DFT (r2SCAN) predicts that a dilute Pt dopant in diniobium carbide (space group P-3m1) has a platinum heat of solution of 1.21 eV, a ΔH_sol(Pt) at saturation of 2.38 eV and a relaxation volume of the Pt solute of -3.3 Å³.